| Compound | Theory | Remark | Vibrational entropy at 300 K [k_B per atom] | Zero-point energy [meV/atom] |
|---|---|---|---|---|
| amorphous La53Al31Ti16 oxide | r2SCAN+rVV10 | a learned potential made the glass | 2.56 | 66.6 |
| amorphous Si25Te40Se35 | r2SCAN+rVV10 | a learned potential made the glass | 4.86 | 31.9 |
| amorphous 67.5SiO2·17.2P2O5·15.2Y2O3 | r2SCAN+rVV10 | a learned potential made the glass | 1.89 | 97.2 |
| amorphous 62.1In2O3·10.3Ga2O3·15.5SnO2·12.1ZnO | r2SCAN+rVV10 | a learned potential made the glass | 2.66 | 61.8 |
| Co71Y11P18 glass | r2SCAN | a learned potential made the glass | 3.57 | 38.0 |
| SiLaON glass (27.5 at.% Si, 13.5 at.% La, 26.6 at.% O and 32.5 at.% N) | r2SCAN+rVV10 | a learned potential made the glass | 1.94 | 90.7 |
| amorphous 27.5Ga2O3·25.2In2O3·47.3SnO2 | r2SCAN+rVV10 | a learned potential made the glass | 2.45 | 67.0 |
| amorphous Si76H24 (mass density 2.240 g cm⁻³) | r2SCAN+rVV10 | a learned potential made the glass | 2.06 | 95.7 |